DFT results

TiVCr (No. 38) by r2SCAN meta-GGA => resistivity times mean free path along worst axis 26.5 ×10⁻¹⁶ Ω m²
BaAcPuO6 (No. 163) by r2SCAN meta-GGA => net magnetic moment 0.1 μB per atom
V5Te4 (No. 12), temperature: 300 K by r2SCAN meta-GGA => cubic forces at classical thermal displacements percent of harmonic 16, four phonon percent of heat carrying phonons scattering 3, tunnelling percent of conductivity 1
AgHg2InSe4 (Cm) by r2SCAN meta-GGA => net magnetic moment 0.0 μB per atom
Zr3CuAuIn (No. 123), (1+1) SL by AM05 => density of states within about 0.4 eV of the Fermi level 0.936 states/eV per atom
Ca2PtH4 (Pmmn) by r2SCAN meta-GGA => theoretical least direct gap 1.31 eV, theoretical band gap with spin-orbit coupling 1.18 eV
K2CaCr2O8·2H2O (No. 2) by r2SCAN meta-GGA => energy above hull 0.0 meV/atom, cohesive energy 4.48 eV/atom, density 2.53 g/cm³
Ca4MnO5 (No. 87) by r2SCAN+U => elastic constant (C16) -2.7 GPa
HfZrSe3S (No. 156), start: r²SCAN by G0W0@r2SCAN => least direct gap by G0W0 from r2SCAN 2.19 eV, excess of the least direct gap over the band gap by G0W0 from r2SCAN 0.77 eV
L12 ZrRh3 (Pm-3m) by r2SCAN meta-GGA => superconducting gap 0.096 meV, London penetration depth 38 nm, coherence length 780 nm, Sommerfeld coefficient with phonon enhancement 11 mJ/(K² mol of formula units), states of both spins at Fermi level 0.83 per eV per atom, plasma energy 6.2 eV
cubic RhSi(110)/tetragonal ZnF2(110) interface, lattice match 2 by r2SCAN+rVV10 => shortest distance across 1.76 Å, interface dipole -0.587 eV
hexagonal Ti2AlC(0001)/SiC(110) (F-43m) interface, lattice match 3 by r2SCAN+rVV10 (remark: this method failed a lab check: work of separation) => work of separation 4.50 J/m²